Simulation summary

BaPtIn3 (P4/nmm) was studied in r2SCAN meta-GGA, where its intraband plasma frequency equals 4.09 eV, its Fermi velocity vF (rms) equals 5.84 ×10⁵ m/s, its figure of merit ρ0λ equals 19.1 ×10⁻¹⁶ Ω m², its ωp,min equals 2.83 eV, its highest plasma frequency ωp in any direction equals 4.58 eV and its resistivity–mean free path product along the best axis equals 15.1 ×10⁻¹⁶ Ω m².

Within r²SCAN+rVV10, the (100) surface of monoclinic Ba2PdAs2 (C2/m, #12) (top layer Ba, then As) is found to have a mean in-plane tensile surface stress of -1.1 N/m.

Na on Ca's site in orthorhombic Ca2Si (Pnma) (site 4c at 0.02 0.25 0.18) was studied in r²SCAN with HSE06 band edges, where its charge-state transition level (-1/0) referenced to the VBM equals 0.01 eV and its charge-state transition level (-1/0) under the CBM equals 0.70 eV.

Zn on Ga's site in stannite CuZn2GaSe4 (I-42m) (in the growth that favours it most) was studied in r²SCAN with HSE06 band edges, where its formation energy with the Fermi level at midgap equals 0.07 eV.

Within r²SCAN + SOC, electrons in the conduction band of orthorhombic AgInSnS4 (Imma, #74) (remark: The undoped crystal's own electrons and holes change the coefficient by 10 μV/K or more up to 10¹⁸ per cm³ at 900 K, and the second set's often at heavier doping and lower temperature too. Those values hang on the gap, and on giving electrons and holes the same relaxation time. r2SCAN usually makes a gap too narrow. HSE06 gives these bands a gap of 1.45 eV) is found to have a thermopower S with 1e+18 carriers/cm³ at 600 K of -375 μV K⁻¹, a thermopower S with 1e+19 carriers/cm³ at 600 K of -194 μV K⁻¹ and a thermopower S with 1e+20 carriers/cm³ at 600 K of -97 μV K⁻¹.

Within r²SCAN+U, rhombohedral Co5AlO8 (R-3m, #166) is found to have a valence-band separation Ev1 − Ev2 within the VBM spin channel of 0.00 eV.

Within r²SCAN+rVV10, for the best-conducting or the mean polarisation, Ca2InS3 (P-3m1) (remark: above a zero of ε1 at 0.23 eV that is too damped to count) is found to have a lowest plasmon energy for the electric field along the most conductive direction or averaged over directions of 0.58 eV.

Within B3LYP, monoclinic NaLa2AgTe4 (P2/m, #10) is found to have a minimum optical phonon frequency ω_min at the Γ point (imaginary modes negative) of -37.30 cm-1.

Within r2SCAN meta-GGA, SrPd2GaGe (P4/nmm) is found to have an ε″ (interband, 0.5 eV) of 84, an ε″ (interband, 0.75 eV) of 50, an ε″ (interband, 1 eV) of 27, an ε″ (interband, 1.25 eV) of 20, an ε″ (interband, 1.5 eV) of 16 and an ε″ (interband, 2 eV) of 9.3.

orthorhombic Al2In2N2PAs (Pmm2, #25) was studied in HSE06 hybrid DFT, where its minimum optical phonon frequency ω_min at the Γ point (imaginary modes negative) equals 88.99 cm-1.

cubic Rh2MnGa (Fm-3m, #225) was studied in r2SCAN meta-GGA, where its formation energy per atom equals -0.69 eV/atom.

monoclinic Mg8Pd2Si (C2/m, #12) was studied in r2SCAN meta-GGA, where its hyperbolic spectral bandwidth Δ(ħω) equals 0.00 eV and its average interband contribution to Im(ε) in the 800–2500 nm range equals 42.

Within r²SCAN+U, tetragonal MnFeSbO6 (P4_2nm, #102) is found to have an average on-site force constant of Mn of 425 N/m, an average on-site force constant of Fe of 253 N/m, an average on-site force constant of Sb of 534 N/m and an average on-site force constant of O of 242 N/m.

Within r2SCAN meta-GGA, the (11-1) surface of Ca7(CN2)3F8 (C2/m) is found to have a surface energy per unit area of 0.63 J m⁻².

a-Si17.3Ta12.5Mg2.2O68 was studied in HSE06 hybrid DFT (remark: a learned potential made the glass), where its calculated band gap Eg including band-tail states equals 4.942 eV.

Within r2SCAN meta-GGA, orthorhombic La2NiCu3 (Pmm2, #25) is found to have a Vzz(Ni) of 4.27 ×10²¹ V/m², a (Vxx − Vyy)/Vzz at the Ni site of 0.28, a magnitude of e²qQ/h at the Ni site of 16.7 MHz and a maximum nickel nuclear quadrupole resonance (NQR) frequency of 8.47 MHz.

the orthorhombic LaGaO3 (100)/cubic CdTe (110) interface was studied in r²SCAN+rVV10 with HSE06 band edges, where its valence band offset Ev(LaGaO3) − Ev(CdTe) equals -2.42 eV and its conduction band offset Ec(LaGaO3) − Ec(CdTe) equals 1.79 eV.

orthorhombic SrIn2 (Imma, #74) was studied in r2SCAN meta-GGA, where its occupation n_5s per In atom equals 1.2, its centre of gravity of the occupied In 5s states with respect to the Fermi energy equals -5.99 eV, its occupation n_5p per In atom equals 2.5 and its centre of gravity of the occupied In 5p states with respect to the Fermi energy equals -2.58 eV.

orthorhombic MgB4 (Pnma, #62) was studied in revPBE+D3, where its formation energy per atom equals -0.18 eV/atom. As measured, MgB4 (Pnma) has a formation enthalpy of -105.1 kJ/mol (298 K).

Within r2SCAN meta-GGA, trigonal MgPtIrO6 (P-31c, #163) is found to have an average volume per atom of 11.1 A^3/atom.

marcasite NaO2 was studied in r2SCAN meta-GGA, where its modulus of elasticity in shear equals 12.1 GPa, its Young modulus equals 32.7 GPa, its Poisson ratio equals 0.35, its density equals 2.31 g/cc, its bulk modulus equals 33.6 GPa and its universal anisotropy factor AU equals 4.1. Experiment gives it a density of 2.25 g/cm³ (marcasite type (III), below -77 C).

Within r²SCAN+rVV10, hcp Xe is found to have an electron DOS effective mass of 0.38 m_e, a conduction band effective density of states Nc at 300 K of 6e+18 cm^-3, a gap to the next-higher conduction band of 1.35 eV, a hole effective mass of 3.6 m_e, an effective hole mass for density of states calculations of 7.2 m_e and a hole effective density of states (Nv) at 300 K of 4.8e+20 cm^-3.

Within r2SCAN meta-GGA, orthorhombic Gd3YO6 (Cmc2_1, #36) is found to have a calculated dE_g^dir/d ln V of 0.45 eV, a fractional change in magnetic moment per fractional change in volume of 0.02 and a bulk modulus of 132 GPa.

The (010) surface of orthorhombic Cd3S2Te (Imm2, #44) (film 19.3 angstroms in thickness) was studied in HSE06 hybrid DFT, where its surface ionization potential (IP) equals 5.71 eV.

BaLaNi2Ge4 (Amm2) was studied in r2SCAN meta-GGA, where its average Ba Bader charge equals 1.19 e, its average La Bader charge equals 1.53 e, its average Ni Bader charge equals -0.39 e and its average Ge Bader charge equals -0.49 e.

a-AsTeSe (atomic ratio As:Te:Se = 32:25:43) was studied in r²SCAN with HSE06's shift (remark: a learned potential made the glass; this method failed a lab check: Tauc gap, between like materials), where its calculated Eg (Tauc) equals 1.097 eV.

monoclinic Bi4Ti3O12 (temperature: 300 K) was studied in r2SCAN meta-GGA, where its third-order force as a percentage of the second-order force for classical thermal displacements equals 14, its % of heat-carrying phonon scattering from 4ph processes equals 20 and its coherences' conductivity κC as a percentage of total lattice thermal conductivity equals 64.

Within r2SCAN meta-GGA, tetragonal ScRh2Si (I4/mmm, #139) is found to have a colour parameter L* of 72, a CIELAB a* of 1, a b* of 0.00 and a chroma in the CIE L*a*b* colour space of 1.

triclinic Bi4Ru6O19 (P1, #1) was studied in r2SCAN meta-GGA (remark: has imaginary modes; without LO-TO splitting), where its ω_max(Γ) equals 738 cm-1.

Within r2SCAN meta-GGA, trigonal Ba3YSb2O9 (P-3m1, #164) (remark: metallic, and in good metals electrons carry most of the heat) is found to have a Pugh's ratio B/G of 1.67, a longitudinal wave speed cL of 6.17 km/s, a S-wave velocity VS of 3.56 km/s, an average elastic wave velocity vm of 3.95 km/s, a Debye temperature TD of 476 K and an amorphous limit of the lattice thermal conductivity of 1.2 W m-1 K-1.

Within HSE06 hybrid DFT, the point defect Se_Zn in rhombohedral ordered ZnTe0.25Se0.75 (R3m, #160) (site 3a: 0 0 0.49) (remark: further charges may be stable) is found to have a charge-state transition level (-1/0) referenced to the VBM of 1.02 eV, a charge-state transition level (-1/0) under the CBM of 0.49 eV, a charge-state transition level (-2/-1) referenced to the VBM of 1.19 eV and a charge-state transition level (-2/-1) under the CBM of 0.32 eV.

The point defect In_i in monoclinic CaIn2F8 (C2/m, #12) (under the most favorable growth conditions for the defect) was studied in r²SCAN with HSE06 band edges (remark: further charges may be stable), where its formation energy with the Fermi level at midgap equals -2.98 eV.